Calculated properties

amorphous Zr68P19Si8Pt5; r2SCAN meta-GGA (remark: a learned potential made the glass); density 6.65 g/cm³
RbBeAs (C2/m); r2SCAN+rVV10; valence-band separation Ev1 − Ev2 0.39 eV